r²SCAN+U+rVV10 run on Cs3CoCl5 (space group I4/mcm) finished: single-axis rms displacement u_rms (Cs, 298 K) = 0.163 Å, single-axis rms displacement u_rms (Co, 298 K) = 0.145 Å, single-axis rms displacement u_rms (Cl, 298 K) = 0.177 Å
r²SCAN+rVV10 run on InAgTeSe (space group Cc) finished: single-axis rms displacement u_rms (Ag, 298 K) = 0.199 Å, single-axis rms displacement u_rms (In, 298 K) = 0.141 Å, single-axis rms displacement u_rms (Te, 298 K) = 0.145 Å, single-axis rms displacement u_rms (Se, 298 K) = 0.145 Å
r²SCAN+U run on BaLaCrO4 (space group I4mm) finished: single-axis rms displacement u_rms (Ba, 298 K) = 0.068 Å, single-axis rms displacement u_rms (La, 298 K) = 0.075 Å, single-axis rms displacement u_rms (Cr, 298 K) = 0.057 Å, single-axis rms displacement u_rms (O, 298 K) = 0.092 Å
r²SCAN run on V₂Nb₂C₃ (space group C2/m) finished: single-axis rms displacement u_rms (Nb, 298 K) = 0.052 Å, single-axis rms displacement u_rms (V, 298 K) = 0.053 Å, single-axis rms displacement u_rms (C, 298 K) = 0.059 Å
r²SCAN run on InNi₂₁B₂₀ (space group Pm3̄m) finished: single-axis rms displacement u_rms (Ni, 298 K) = 0.073 Å, single-axis rms displacement u_rms (In, 298 K) = 0.105 Å, single-axis rms displacement u_rms (B, 298 K) = 0.067 Å
r²SCAN run on EuB₂O₄ (europium(II) metaborate) (space group Pbcn) finished: single-axis rms displacement u_rms (Eu, 298 K) = 0.089 Å, single-axis rms displacement u_rms (B, 298 K) = 0.093 Å, single-axis rms displacement u_rms (O, 298 K) = 0.112 Å
r²SCAN run on K₃NpO₆ (space group P2₁/c) finished: single-axis rms displacement u_rms (K, 298 K) = 0.141 Å, single-axis rms displacement u_rms (Np, 298 K) = 0.091 Å, single-axis rms displacement u_rms (O, 298 K) = 0.128 Å
r²SCAN run on Sc₂O₂S (scandium oxysulfide) (space group P3̄m1) finished: single-axis rms displacement u_rms (Sc, 298 K) = 0.065 Å, single-axis rms displacement u_rms (O, 298 K) = 0.071 Å, single-axis rms displacement u_rms (S, 298 K) = 0.072 Å
r²SCAN run on Ag5BS4 (space group Pmmn) finished: single-axis rms displacement u_rms (Ag, 298 K) = 0.147 Å, single-axis rms displacement u_rms (B, 298 K) = 0.103 Å, single-axis rms displacement u_rms (S, 298 K) = 0.112 Å
r²SCAN run on CeRb₂O₃ (space group C2/m) finished: single-axis rms displacement u_rms (Rb, 298 K) = 0.141 Å, single-axis rms displacement u_rms (Ce, 298 K) = 0.081 Å, single-axis rms displacement u_rms (O, 298 K) = 0.106 Å
r²SCAN run on alunite (KAl₃S₂O₁₄H₆) finished: single-axis rms displacement u_rms (K, 298 K) = 0.104 Å, single-axis rms displacement u_rms (Al, 298 K) = 0.070 Å, single-axis rms displacement u_rms (H, 298 K) = 0.146 Å, single-axis rms displacement u_rms (S, 298 K) = 0.069 Å, single-axis rms displacement u_rms (O, 298 K) = 0.087 Å
r²SCAN+U run on Bi2NiGaO6 (space group R3) finished: single-axis rms displacement u_rms (Bi, 298 K) = 0.074 Å, single-axis rms displacement u_rms (Ni, 298 K) = 0.071 Å, single-axis rms displacement u_rms (Ga, 298 K) = 0.070 Å, single-axis rms displacement u_rms (O, 298 K) = 0.084 Å
r²SCAN run on SnLi₂TeO₆ (space group Pnn2) finished: single-axis rms displacement u_rms (Li, 298 K) = 0.133 Å, single-axis rms displacement u_rms (Sn, 298 K) = 0.063 Å, single-axis rms displacement u_rms (Te, 298 K) = 0.058 Å, single-axis rms displacement u_rms (O, 298 K) = 0.082 Å
r²SCAN run on Ni₂Co (space group Immm) finished: single-axis rms displacement u_rms (Co, 298 K) = 0.063 Å, single-axis rms displacement u_rms (Ni, 298 K) = 0.064 Å
r²SCAN run on CuGa5Se8 (space group P-42m) finished: single-axis rms displacement u_rms (Cu, 298 K) = 0.132 Å, single-axis rms displacement u_rms (Ga, 298 K) = 0.101 Å, single-axis rms displacement u_rms (Se, 298 K) = 0.100 Å
r²SCAN+rVV10 run on dashkovaite (magnesium formate dihydrate) finished: single-axis rms displacement u_rms (Mg, 298 K) = 0.111 Å, single-axis rms displacement u_rms (H, 298 K) = 0.203 Å, single-axis rms displacement u_rms (C, 298 K) = 0.134 Å, single-axis rms displacement u_rms (O, 298 K) = 0.143 Å
r²SCAN run on Zn₃LaN₃ (space group P6₃/mmc) finished: single-axis rms displacement u_rms (La, 298 K) = 0.071 Å, single-axis rms displacement u_rms (Zn, 298 K) = 0.092 Å, single-axis rms displacement u_rms (N, 298 K) = 0.075 Å
r²SCAN run on Sc₂CO (space group R3̄m) finished: single-axis rms displacement u_rms (Sc, 298 K) = 0.059 Å, single-axis rms displacement u_rms (C, 298 K) = 0.063 Å, single-axis rms displacement u_rms (O, 298 K) = 0.074 Å
r²SCAN run on Ca₃SbN (space group Pm3̄m) finished: single-axis rms displacement u_rms (Ca, 298 K) = 0.095 Å, single-axis rms displacement u_rms (Sb, 298 K) = 0.087 Å, single-axis rms displacement u_rms (N, 298 K) = 0.079 Å
r²SCAN run on BaSn₄P₆O₂₄ (space group R3̄) finished: single-axis rms displacement u_rms (Ba, 298 K) = 0.117 Å, single-axis rms displacement u_rms (Sn, 298 K) = 0.064 Å, single-axis rms displacement u_rms (P, 298 K) = 0.068 Å, single-axis rms displacement u_rms (O, 298 K) = 0.100 Å
r²SCAN run on Ga₄MnZnS₈ (space group P4̄) finished: single-axis rms displacement u_rms (Zn, 298 K) = 0.107 Å, single-axis rms displacement u_rms (Mn, 298 K) = 0.109 Å, single-axis rms displacement u_rms (Ga, 298 K) = 0.097 Å, single-axis rms displacement u_rms (S, 298 K) = 0.099 Å
r²SCAN run on Ti2GeSi3 (space group Pmmn) finished: single-axis rms displacement u_rms (Ti, 298 K) = 0.059 Å, single-axis rms displacement u_rms (Ge, 298 K) = 0.068 Å, single-axis rms displacement u_rms (Si, 298 K) = 0.070 Å
r²SCAN+U run on MnMg₂SbO₆ (space group P1) finished: single-axis rms displacement u_rms (Mg, 298 K) = 0.072 Å, single-axis rms displacement u_rms (Mn, 298 K) = 0.060 Å, single-axis rms displacement u_rms (Sb, 298 K) = 0.052 Å, single-axis rms displacement u_rms (O, 298 K) = 0.071 Å
r²SCAN+rVV10 run on montroydite (mercury(II) oxide) (space group Pnma) finished: single-axis rms displacement u_rms (Hg, 298 K) = 0.124 Å, single-axis rms displacement u_rms (O, 298 K) = 0.143 Å
r²SCAN run on distorted antiperovskite Ca₃AsN finished: single-axis rms displacement u_rms (Ca, 298 K) = 0.108 Å, single-axis rms displacement u_rms (As, 298 K) = 0.102 Å, single-axis rms displacement u_rms (N, 298 K) = 0.079 Å
r²SCAN run on Ta₃K₃Si₂O₁₃ (space group P6̄2m) finished: single-axis rms displacement u_rms (K, 298 K) = 0.121 Å, single-axis rms displacement u_rms (Ta, 298 K) = 0.066 Å, single-axis rms displacement u_rms (Si, 298 K) = 0.061 Å, single-axis rms displacement u_rms (O, 298 K) = 0.094 Å
r²SCAN run on MoN₂ (molybdenum dinitride) (space group P6₃/mmc) finished: single-axis rms displacement u_rms (Mo, 298 K) = 0.038 Å, single-axis rms displacement u_rms (N, 298 K) = 0.053 Å
r²SCAN+U run on CrInO₃ (space group Pnma) finished: single-axis rms displacement u_rms (In, 298 K) = 0.068 Å, single-axis rms displacement u_rms (Cr, 298 K) = 0.054 Å, single-axis rms displacement u_rms (O, 298 K) = 0.076 Å
r²SCAN run on CuMg₂Ba₂P₃ (space group P6₃/mmc) finished: single-axis rms displacement u_rms (Ba, 298 K) = 0.094 Å, single-axis rms displacement u_rms (Mg, 298 K) = 0.093 Å, single-axis rms displacement u_rms (Cu, 298 K) = 0.109 Å, single-axis rms displacement u_rms (P, 298 K) = 0.087 Å
r²SCAN run on MgSc₃N (space group Pm3̄m) finished: single-axis rms displacement u_rms (Sc, 298 K) = 0.078 Å, single-axis rms displacement u_rms (Mg, 298 K) = 0.084 Å, single-axis rms displacement u_rms (N, 298 K) = 0.075 Å
r²SCAN+rVV10 run on PdTl₂Cl₆ (space group Fm3̄m) finished: single-axis rms displacement u_rms (Tl, 298 K) = 0.174 Å, single-axis rms displacement u_rms (Pd, 298 K) = 0.108 Å, single-axis rms displacement u_rms (Cl, 298 K) = 0.151 Å
r²SCAN run on PdLa (space group Cmcm) finished: single-axis rms displacement u_rms (La, 298 K) = 0.120 Å, single-axis rms displacement u_rms (Pd, 298 K) = 0.132 Å